With r2SCAN+D3(BJ), we obtain for wurtzite aluminum arsenide [P6_3mc, #186] a unit cell volume (4 atoms) of 90.59 Å³ and a volume per atom of 22.65 Å³.
With r²SCAN, we obtain for tetragonal Tl2PdCl4 [P4/mmm, #123] a unit cell volume of 216.5 Å³ and a number of formula units Z of 1.
With r²SCAN, we obtain for alpha-tellurium dioxide [P4_12_12, #92] a unit cell volume of 180.7 Å³ and a number of formula units Z of 4.
With rev-vdW-DF2, we obtain for rhombohedral CrMnCl6 [R3, #146] a unit cell volume (hexagonal axes, Z = 3) of 527.7 Å³.
Calculations on tetragonal AuZnH2 [P4/mmm, #123] with r²SCAN yield a unit cell volume (Z = 1) of 50.56 Å³.
Calculations on tetragonal Cs3Rb2Cl5 [P4/mmm, #123] with PBE yield a cell volume V (10 atoms) of 351.0 Å³.
Calculations on tetragonal TmFe4Si2 [P4_2/mnm, #136] with PBEsol yield a unit cell volume of 178.1 Å³ and a number of formula units Z of 2.
Calculations on monoclinic FeBi2F8 [C2/m, #12] with PBEsol yield a volume of the unit cell (Z = 2) of 317.4 Å³.
With r²SCAN, we obtain for monoclinic TlAlCr2O8 [C2/m, #12] a cell volume of 358.8 Å³, a number of formula units Z of 2 and a volume per atom of 14.95 Å³.
With PBEsol, we obtain for orthorhombic Pr2Co3CuB4 [C222, #21] a unit-cell volume (Z = 2) of 242.5 Å³.
With revPBE+D3, we obtain for defect chalcopyrite zinc indium telluride a unit cell volume of 452.2 Å³ and a number of formula units Z of 2.
Calculations on monoclinic SnSiO4 [P2, #3] with rigid-ion Morse (force field) yield a volume of the unit cell of 288.7 Å³ and a number of formula units Z of 3.
Calculations on tetragonal AgCuMgSiTe4 [I-4, #82] with HSE06 yield a volume of the unit cell of 474.1 Å³, a number of atoms in the cell of 16 and a volume per atom of 29.63 Å³.
Calculations on cubic BYNO (Ba2YNbO6) [Fm-3m, #225] with LDA yield a cell volume V of 580.9 Å³ and a number of formula units Z of 4.
With PBEsol, we obtain for NaYCo4O8 [F-43m] a cell volume (56 atoms) of 578.3 Å³ and a volume per atom of 10.33 Å³.
Calculations on orthorhombic AgIn2AsS4 [Pmn2_1, #31] with r²SCAN yield a unit cell volume of 390.3 Å³ and a number of formula units Z of 2.
With MACE-MPA-0 (machine-learned potential), we obtain for Co3RhAg2Cu2 [P1] a unit cell volume of 108.1 Å³, a number of atoms in the cell of 8 and a volume per atom of 13.51 Å³.
With r²SCAN, we obtain for monoclinic YInGaAlN4 [Pm, #6] a unit cell volume (Z = 1) of 108.0 Å³.
With r2SCAN+rVV10, we obtain for orthorhombic CsYBeSe3 [Cmcm, #63] a unit cell volume (Z = 4) of 685.9 Å³.
With WC, we obtain for tetragonal RuCoAl2 [P4/mmm, #123] a unit cell volume of 49.77 Å³ and a number of formula units Z of 1.
With r²SCAN, we obtain for Cd2SiS4 [Pnma] a unit cell volume (28 atoms) of 619.4 Å³.
With r²SCAN, we obtain for alpha-SnF2 [C2/c] a unit cell volume of 844.3 Å³, a number of atoms in the cell of 48 and a volume per atom of 17.59 Å³.
With MACE-MPA-0 (machine-learned potential), we obtain for Mg2PbSbBr3 [P4/mmm] a conventional cell volume (7 atoms) of 217.5 Å³ and a volume per atom of 31.07 Å³.
With PBE, we obtain for cubic cadmium gallium selenide (CdGa2Se4) [Fd-3m, #227] a cell volume (56 atoms) of 1366 Å³.